At the r2SCAN level, BaInNb2O6 in Fm-3m, cubic (wavelength: 633, thickness: 10) shows a smallest principal value of ħω_p of 3.76 eV, a second-highest principal plasma energy divided by the highest of 1, a width of the transparency window above the lowest plasmon of 0.79 eV, a reflectance (633 nm) of 9 %, a Q_LSP (−ε′/ε″) at 633 nm of 0.00 and a L* value of 44. At the r2SCAN level, Li2ZnGa in P-43m, cubic shows a smallest principal value of ħω_p of 6.05 eV, a second-highest principal plasma energy divided by the highest of 1, a solar absorptance of a flat surface of 33 %, a light transmittance τ_v of a layer of thickness 10 nm under daylight illumination of 51 %, a Q_LSP (−ε′/ε″) at 633 nm of 0.31 and a reflectance (633 nm) of 33 %.